First-principles data

Crystal	Space group	Method	Volume of the conventional unit cell [Å³]	Number of formula units Z	Volume per atom [Å³]
CsRbGe2Br6	P4/mmm, tetragonal	GGA-PBE	702.3	2	35.11